First-principles data

Formula & Symmetry & Case & Method & Cubic forces at classical thermal displacements percent of harmonic & Four phonon percent of heat carrying phonons scattering & Tunnelling percent of conductivity \\
\hline
AgMg2AlS4 & I-42m, tetragonal & at T = 600 K & r2SCAN meta-GGA & 29 & 36 & 16 \\
NiMnTeO6 & P42nm, tetragonal & at T = 600 K & r2SCAN+U & 19 & 6 & 4 \\
PdSiSe3 & C2/m, monoclinic & at T = 300 K & r2SCAN+rVV10 & 17 & 13 & 1 \\
grumiplucite (Bi2HgS4) & - & at T = 300 K & r2SCAN+rVV10 & 19 & 13 & 12 \\
Cu2ZnSiSe3S & Cm, monoclinic & at T = 600 K & r2SCAN meta-GGA & 29 & 20 & 7 \\
Cs2Ge2S5 & C2/c, monoclinic & at T = 300 K & r2SCAN+rVV10 & 20 & 14 & 33 \\
aluminum selenate & R-3, rhombohedral & at T = 600 K & r2SCAN meta-GGA & 21 & 29 & 56 \\
chromium sulfur bromide & Pmmn, orthorhombic & at T = 300 K & r2SCAN+rVV10 & 16 & 10 & 1 \\